[r2SCAN+rVV10] monoclinic As₂La₄SbSe in P2/m: optical absorption per unit volume of a small spherical particle in water between 400 and 700 nm = 10 μm²/μm³, optical absorption per unit volume of a small spherical particle in water between 700 and 1350 nm = 4.4 μm²/μm³
[r²SCAN] Pd6B in C2/c: optical absorption per unit volume of a small spherical particle in water between 400 and 700 nm = 19 μm²/μm³, optical absorption per unit volume of a small spherical particle in water between 700 and 1350 nm = 4.8 μm²/μm³
[r²SCAN] AgTi4S8 in R-3m: optical absorption per unit volume of a small spherical particle in water between 400 and 700 nm = 14 μm²/μm³, optical absorption per unit volume of a small spherical particle in water between 700 and 1350 nm = 4.3 μm²/μm³
[r²SCAN] tetragonal NbCu₂Zn intermetallic in P4/mmm: optical absorption per unit volume of a small spherical particle in water between 400 and 700 nm = 18 μm²/μm³, optical absorption per unit volume of a small spherical particle in water between 700 and 1350 nm = 4.1 μm²/μm³
[r²SCAN] tetragonal Mg₅Rh₄Pd intermetallic in P4/mmm: optical absorption per unit volume of a small spherical particle in water between 400 and 700 nm = 25 μm²/μm³, optical absorption per unit volume of a small spherical particle in water between 700 and 1350 nm = 5.8 μm²/μm³
[r²SCAN] tetragonal SrPd₂Au₄ intermetallic in I4/mmm: optical absorption per unit volume of a small spherical particle in water between 400 and 700 nm = 19 μm²/μm³, optical absorption per unit volume of a small spherical particle in water between 700 and 1350 nm = 5.0 μm²/μm³
[r²SCAN] tetragonal Ta₂NbRu intermetallic in P4/mmm: optical absorption per unit volume of a small spherical particle in water between 400 and 700 nm = 10 μm²/μm³, optical absorption per unit volume of a small spherical particle in water between 700 and 1350 nm = 3.7 μm²/μm³
[r²SCAN] HfZrZn2 in P4/mmm: optical absorption per unit volume of a small spherical particle in water between 400 and 700 nm = 13 μm²/μm³, optical absorption per unit volume of a small spherical particle in water between 700 and 1350 nm = 4.3 μm²/μm³
[r²SCAN] tetragonal LaAu₅Zn intermetallic in I-4m2: optical absorption per unit volume of a small spherical particle in water between 400 and 700 nm = 22 μm²/μm³, optical absorption per unit volume of a small spherical particle in water between 700 and 1350 nm = 5.3 μm²/μm³
[r²SCAN] orthorhombic YTi₂Pt₂In₃ intermetallic in Amm2: optical absorption per unit volume of a small spherical particle in water between 400 and 700 nm = 13 μm²/μm³, optical absorption per unit volume of a small spherical particle in water between 700 and 1350 nm = 3.9 μm²/μm³
[r²SCAN] hexagonal Sr₂LaGe₆ (strontium lanthanum germanide) in P6/mmm: optical absorption per unit volume of a small spherical particle in water between 400 and 700 nm = 18 μm²/μm³, optical absorption per unit volume of a small spherical particle in water between 700 and 1350 nm = 7.4 μm²/μm³
[r²SCAN] orthorhombic NbGe₂ (niobium digermanide) in Fddd: optical absorption per unit volume of a small spherical particle in water between 400 and 700 nm = 9.2 μm²/μm³, optical absorption per unit volume of a small spherical particle in water between 700 and 1350 nm = 3.2 μm²/μm³
[r²SCAN] orthorhombic ScCu₆In₆ intermetallic in Immm: optical absorption per unit volume of a small spherical particle in water between 400 and 700 nm = 10 μm²/μm³, optical absorption per unit volume of a small spherical particle in water between 700 and 1350 nm = 4.6 μm²/μm³
[r²SCAN] orthorhombic TbPtSn intermetallic in Pnma: optical absorption per unit volume of a small spherical particle in water between 400 and 700 nm = 16 μm²/μm³, optical absorption per unit volume of a small spherical particle in water between 700 and 1350 nm = 7.6 μm²/μm³
[r²SCAN] rhombohedral PdPtAgB (palladium platinum silver boride) in R3m: optical absorption per unit volume of a small spherical particle in water between 400 and 700 nm = 22 μm²/μm³, optical absorption per unit volume of a small spherical particle in water between 700 and 1350 nm = 5.2 μm²/μm³
[r²SCAN] orthorhombic Ti₂Ta₂VB₆ (titanium tantalum vanadium boride) in Cmmm: optical absorption per unit volume of a small spherical particle in water between 400 and 700 nm = 14 μm²/μm³, optical absorption per unit volume of a small spherical particle in water between 700 and 1350 nm = 5.1 μm²/μm³
[r²SCAN] hexagonal Ca₂TiIr₃ intermetallic in P6₃/mmc: optical absorption per unit volume of a small spherical particle in water between 400 and 700 nm = 14 μm²/μm³, optical absorption per unit volume of a small spherical particle in water between 700 and 1350 nm = 4.7 μm²/μm³
[r²SCAN] tetragonal CoNi₂Pt intermetallic in I-4m2: optical absorption per unit volume of a small spherical particle in water between 400 and 700 nm = 11 μm²/μm³, optical absorption per unit volume of a small spherical particle in water between 700 and 1350 nm = 3.8 μm²/μm³
[r²SCAN] hexagonal Sc₃RuAl₃Si₂ (scandium ruthenium aluminum silicide) in P-62m: optical absorption per unit volume of a small spherical particle in water between 400 and 700 nm = 10 μm²/μm³, optical absorption per unit volume of a small spherical particle in water between 700 and 1350 nm = 4.1 μm²/μm³
[r²SCAN] Hf3V4P4 in Immm: optical absorption per unit volume of a small spherical particle in water between 400 and 700 nm = 14 μm²/μm³, optical absorption per unit volume of a small spherical particle in water between 700 and 1350 nm = 4.1 μm²/μm³
[r²SCAN] SrZn2Al5 in Immm: optical absorption per unit volume of a small spherical particle in water between 400 and 700 nm = 7.4 μm²/μm³, optical absorption per unit volume of a small spherical particle in water between 700 and 1350 nm = 3.4 μm²/μm³
[r²SCAN] tetragonal NiO₃PScSr₂ in P4/nmm: optical absorption per unit volume of a small spherical particle in water between 400 and 700 nm = 12 μm²/μm³, optical absorption per unit volume of a small spherical particle in water between 700 and 1350 nm = 15 μm²/μm³
[r²SCAN] hexagonal Nb₂ZnAl₃ intermetallic in P6₃/mmc: optical absorption per unit volume of a small spherical particle in water between 400 and 700 nm = 13 μm²/μm³, optical absorption per unit volume of a small spherical particle in water between 700 and 1350 nm = 5.2 μm²/μm³
[r²SCAN] hexagonal MgGa₄Al intermetallic in P-6m2: optical absorption per unit volume of a small spherical particle in water between 400 and 700 nm = 4.9 μm²/μm³, optical absorption per unit volume of a small spherical particle in water between 700 and 1350 nm = 2.0 μm²/μm³